First-principles data

Crystal, Symmetry, Method, Result
tetragonal WAgGa, P4/nmm, DFT (LDA), unit-cell volume 92.02 Å³; number of atoms in the cell 6
hexagonal LaCu4Zn, P-6m2, DFT-r2SCAN, volume of the unit cell 96.12 Å³; number of atoms in the cell 6
beta-HgS, F-43m, r²SCAN+rVV10, unit cell volume (8 atoms) 204.9 Å³
tetragonal Au2InGaS4, I-42m, DFT-r2SCAN, unit cell volume 361.5 Å³; number of formula units Z 2
rhombohedral Na2HgSnCl6, R3, WC, "volume of the unit cell (hexagonal axes, 30 atoms) 778.8 Å³; volume per atom 25.96 Å³"
rhombohedral Ba4IrO6, R-3c, DFT-r2SCAN, unit-cell volume (hexagonal axes) 1149 Å³; number of formula units Z 6
cubic CsRbKBi, F-43m, DFT-r2SCAN, cell volume V (16 atoms) 714.0 Å³; volume per atom 44.62 Å³
NaLi3Cl4, Cmmm, HSEsol, cell volume 281.1 Å³; number of formula units Z 2
orthorhombic Y5Ge2Sb2, Cmce, DFT-r2SCAN, conventional cell volume (36 atoms) 956.9 Å³; volume per atom 26.58 Å³
monoclinic Ti2TaNb2O7(PO4)3, P2/c, DFT-r2SCAN, cell volume 619.9 Å³; number of formula units Z 2; volume per atom 11.48 Å³
GaAlInN3, P3m1, DFT-PBEsol, unit-cell volume 60.49 Å³; number of atoms in the cell 6
tetragonal ZrRhAl5, P4/mmm, r²SCAN-L, cell volume V 117.5 Å³; number of atoms in the cell 7
tetragonal Hf4MnPb2, I4/mcm, DFT-PBE, volume of the conventional unit cell (28 atoms) 654.6 Å³
Sc3AsSeS, Imm2, HSE03, volume of the unit cell (12 atoms) 232.5 Å³
tetragonal GaAlP2, P-4m2, rSCAN, cell volume 82.08 Å³; number of formula units Z 1
rhombohedral PbSnCl4, R-3m, MACE-MPA-0 (machine-learned potential), unit cell volume (hexagonal axes) 518.6 Å³; number of atoms in the cell 18